Calculated properties

With DFT-r2SCAN, we obtain for PrPO4 (praseodymium phosphate) [No. 14] an ω_max of 1172 1/cm, a highest zone-center longitudinal optical phonon frequency of 1172 1/cm, a mean vibrational frequency of 467 1/cm, a Debye temperature θ_D from the average phonon frequency of 897 K, a maximum phonon gap of 302 1/cm and a phonon zero-point energy E_ZP of 86.9 meV atom⁻¹. With DFT-r2SCAN, we obtain for La2P4O13 [C2/c] (at 300 K) a C_V of 1.85 MJ/(m³ K). With DFT-HSE06, we obtain for NbCoSi [R-3m] a c33 of 330.3 GPa, a c44 of 100.5 GPa, a ν (Hill average) of 0.290, an aggregate compressional wave velocity V_P of 6.915 km s⁻¹, a transverse wave speed c_T in a polycrystalline solid of 3.760 km s⁻¹ and a Debye characteristic temperature from elastic data of 507.7 K. With DFT-r2SCAN, we obtain for the Rh3Ti/a-ZrO2 interface (remark: a learned potential made the glass; this method failed a lab check: effective work function on HfO₂) an effective work function of the metal on the dielectric of 4.520 eV. With DFT-r2SCAN, we obtain for a BaO6Ru2(11-20) slab [No. 162] (7.9 Å slab) a surface energy of 0.70 J m⁻². With r²SCAN+U, we obtain for CsF6Fe2 [No. 62] an average Cs Bader charge of 0.95 e, an average Fe Bader charge of 1.88 e and an average F Bader charge of -0.78 e. Calculations on F5K2Sc [No. 123] with PET-MAD-S 1.6 (machine-learned potential) yield a softest optical mode frequency at q = 0 (negative if unstable) of -52.89 1/cm. Calculations on C14H19NO5S [No. 4] with DFT-HSE06 yield a computed minimum direct band gap of 5.60 eV and a computed SOC-corrected band gap of 5.59 eV. With DFT-PBEsol, we obtain for GePt4Te5 [No. 166] ((11-20) in-plane biaxial strain of +1.2%) a volume per atom of 21.8 Å³ per atom. With r²SCAN+rVV10 shifted to the HSE06 gap, we obtain for CoI12Sc7 [No. 148] a long-wavelength refractive index of 2.77, an ε_inf of 7.69, a real refractive index (589 nm) of 2.35, a zero-frequency electronic birefringence Δn(0) of 0.445, a birefringence (λ = 589 nm) of 0.503 and a direct absorption edge (α = 1 μm⁻¹) of 0.81 eV. With r²SCAN+rVV10, we obtain for Cl3GaIn2 [No. 2] an average In Bader charge of 0.75 e, an average Ga Bader charge of 0.69 e and an average Cl Bader charge of -0.73 e. With r²SCAN+SOC, we obtain for C8H4CaO4 [No. 14] an E_g (r2SCAN+SOC) of 4.23 eV.